First-principles data

[r²SCAN] IrMoV₂ (space group P4/mmm, tetragonal): unit cell volume (4 atoms) = 55.72 Å³
[optPBE-vdW] Sr3Ag2Zn2As4 (space group P-3m1): unit cell volume = 273.4 Å³, number of atoms in the cell = 11
[GGA-PBEsol] Cd₂S₂SeZn (space group I4mm, tetragonal): unit cell volume = 234.2 Å³, number of formula units Z = 2
[r²SCAN] AuCl₂Li (space group P4₂/mcm, tetragonal): unit cell volume = 205.8 Å³, number of atoms in the cell = 8
[PBE+D3(BJ)] PtTe₄Ti (space group P2/m, monoclinic): unit cell volume (6 atoms) = 152.7 Å³
[r²SCAN] Co₃Ga₂Ge₂ (space group Immm, orthorhombic): unit cell volume (Z = 2) = 180.2 Å³
[WC] GaLi₅O₄ (space group P2/m, monoclinic): unit cell volume (Z = 1) = 83.59 Å³
[r²SCAN] MnRbS₂ (space group C2/c, monoclinic): unit cell volume = 457.4 Å³, number of atoms in the cell = 16
[SOGGA] Ce₂O₂Te (space group P3̄m1, trigonal): unit cell volume = 99.67 Å³, number of formula units Z = 1
[r2SCAN+U] F₆MoW (space group Fm3̄m, cubic): unit cell volume = 559.7 Å³, number of formula units Z = 4, volume per atom = 17.49 Å³
[GGA-PBEsol] N₂Ta₂TiW (space group P2₁/m, monoclinic): unit cell volume (12 atoms) = 147.1 Å³
[MACE-MPA-0 (machine-learned potential)] CaCu₂Pb₂Sc (space group P3̄m1, trigonal): unit cell volume = 134.4 Å³, number of formula units Z = 1
[GGA-PBEsol] CGe₃Si₃Zr (space group Pmm2, orthorhombic): unit cell volume (8 atoms) = 154.8 Å³
[r²SCAN] BeMgN₄Si₂ (space group I4̄, tetragonal): unit cell volume (16 atoms) = 151.2 Å³
[GGA-PBEsol] As₄Cu₃ReV₄ (space group I4mm, tetragonal): unit cell volume = 338.8 Å³, number of formula units Z = 2, volume per atom = 14.12 Å³
[MACE-MPA-0 (machine-learned potential)] CsNaTiO3 (space group Cmcm): unit cell volume (Z = 4) = 400.8 Å³, volume per atom = 16.70 Å³
[vdW-DF] AuInLiY (space group F4̄3m, cubic): unit cell volume = 335.3 Å³, number of formula units Z = 4, volume per atom = 20.96 Å³
[PET-OMAD-S (machine-learned potential)] Lu2Rh5B4 (space group Fmmm): unit cell volume = 570.6 Å³, number of formula units Z = 4
[r²SCAN] AsHS₂ (space group Pna2₁, orthorhombic): unit cell volume (16 atoms) = 339.5 Å³
[r²SCAN] S₄Sn₃Sr (space group Cmc2₁, orthorhombic): unit cell volume = 826.2 Å³, number of formula units Z = 4, volume per atom = 25.82 Å³
[r²SCAN] AcBeGeH (space group P3m1, trigonal): unit cell volume (4 atoms) = 70.04 Å³, volume per atom = 17.51 Å³
[GGA-PBEsol] Ga2TaNbO8 (space group P2): unit cell volume (12 atoms) = 127.2 Å³
[HSE] AgAsO₃ (space group R3̄, rhombohedral): unit cell volume (hexagonal axes, 30 atoms) = 360.8 Å³, volume per atom = 12.03 Å³
[HSE] V10InGa (space group C2/m): unit cell volume (24 atoms) = 331.4 Å³